When LuRhO3 (space group Pnma) is calculated with HSE06, the unit-cell volume is 220.4 Å³, the number of formula units Z is 4 and the volume per atom is 11.02 Å³.
We ran r²SCAN on FeGe8La4Rh2Ru (space group Cm) and found that its unit-cell volume is 646.4 Å³ and its number of atoms in the cell is 32.